DFT results

At the r2SCAN+rVV10 level, Ba1 Bi1 Li1 [P4/nmm] shows a unit cell volume of 193.3 Å³ and a number of formula units Z of 2.

According to r2SCAN, Na1 Tl2 Y1 [P4/mmm] has a conventional cell volume of 105.8 Å³, a number of formula units Z of 1 and a volume per atom of 26.46 Å³.

At the r2SCAN+rVV10 level, Sb1 Tc2 Ti1 [Fm-3m] shows a cell volume V (Z = 4) of 248.0 Å³ and a volume per atom of 15.50 Å³.

At the HSEsol level, YB₄ (yttrium tetraboride) [P4/mbm] shows a unit cell volume (Z = 4) of 198.2 Å³.

At the Vashishta (force field) level, α-cristobalite SiO2 [P41212] shows a cell volume (Z = 4) of 162.6 Å³.

According to PBE, C1 Ca4 I2 S1 [C2/m] has a volume of the unit cell of 432.6 Å³ and a number of atoms in the cell of 16.

According to PET-OMat-S (machine-learned potential), Li2 Pd7 Pt7 [C2] has a volume of the unit cell of 480.0 Å³, a number of atoms in the cell of 32 and a volume per atom of 15.00 Å³.

According to PBEsol, In1 N6 Sc5 [P2/m] has a unit-cell volume (Z = 1) of 137.1 Å³.

At the HSE06 level, C3 Hf2 Ta1 [P-3m1] shows a volume of the unit cell of 71.60 Å³, a number of atoms in the cell of 6 and a volume per atom of 11.93 Å³.

At the PBE level, Ta2 Te5 [I4/mmm] shows a cell volume V (14 atoms) of 705.6 Å³.

At the PBEsol level, Sb3 Si1 Ti2 [P-4m2] shows a cell volume (Z = 1) of 115.9 Å³.

At the r2SCAN level, Ag4 La2 Li1 Mg1 [P4/mmm] shows a unit cell volume (Z = 1) of 188.8 Å³.

According to r2SCAN+rVV10, Mg1 S6 Sc2 Ta1 [P-1] has a volume of the conventional unit cell of 1214 Å³ and a number of atoms in the cell of 60.

According to r2SCAN, Au6 In1 Pd1 [I4/mmm] has a volume of the conventional unit cell (Z = 2) of 280.2 Å³ and a volume per atom of 17.51 Å³.

At the r2SCAN level, Ge1 Mn1 O4 [I4₁md] shows a unit cell volume (Z = 4) of 222.2 Å³.

According to PBE, GaSb [Pmmn] has a cell volume V of 96.76 Å³, a number of atoms in the cell of 4 and a volume per atom of 24.19 Å³.

At the r2SCANh level, C1 Ge3 P16 Si4 Zn8 [I-4] shows a cell volume of 1190 Å³ and a number of atoms in the cell of 64.

At the r2SCAN level, tetragonal zirconia shows a volume of the unit cell (Z = 2) of 67.81 Å³.

At the PBE+D3(BJ) level, Ti5AlI2 [I4/mmm] shows a volume of the unit cell of 336.9 Å³ and a number of formula units Z of 2.

According to PBEsol, Sc1 Se2 Y1 [R3m] has a volume of the unit cell (hexagonal axes, 12 atoms) of 257.5 Å³.

At the PET-MAD-S 1.6 (machine-learned potential) level, As2 Ba1 Ge1 O8 [C2/m] shows a cell volume (24 atoms) of 336.6 Å³ and a volume per atom of 14.02 Å³.

At the r2SCAN level, hexagonal dicobalt germanide [P6₃/mmc] shows a unit cell volume (Z = 2) of 67.01 Å³.

According to r2SCAN+rVV10, CoVSe2 [P-4m2] has a cell volume V (4 atoms) of 81.36 Å³ and a volume per atom of 20.34 Å³.

According to PBEsol, InS (indium monosulfide) [I4/mcm] has a unit cell volume of 382.6 Å³ and a number of atoms in the cell of 16.

At the PBE level, Pb1 Se1 Te1 Zn1 [R3m] shows a unit cell volume (hexagonal axes) of 325.1 Å³ and a number of formula units Z of 3.

At the rev-vdW-DF2 level, Ge1 O2 Sn1 [P4/nmm] shows a conventional cell volume of 129.1 Å³, a number of formula units Z of 2 and a volume per atom of 16.14 Å³.

According to PET-OMAD-S (machine-learned potential), Ag3 Nb1 Se3 Te1 [R3m] has a unit cell volume (hexagonal axes) of 693.0 Å³ and a number of formula units Z of 3.

At the r2SCAN level, Ag1 Mg1 Rb1 Te2 [I-4m2] shows a volume of the unit cell (10 atoms) of 322.6 Å³.

At the LAK level, Mo3 N4 Ta1 [P-3m1] shows a unit cell volume of 83.98 Å³ and a number of atoms in the cell of 8.

At the optB88-vdW level, C2 Ta2 Ti1 V1 [Pm] shows a unit cell volume (6 atoms) of 77.19 Å³.

According to PBEsol, Cu1 Mo1 Ru5 W1 [Amm2] has a cell volume (16 atoms) of 217.6 Å³.

At the SevenNet-l3i5 (machine-learned potential) level, Al2 Ga1 N3 [Cm] shows a conventional cell volume of 263.5 Å³ and a number of atoms in the cell of 24.